First-principles data

VSn2S2Se4 (P3m1), same cell size and shape as TaSn2S2Se4 by PBEsol+DMFT → Sommerfeld coefficient γ 92.52 mJ/(mol K²)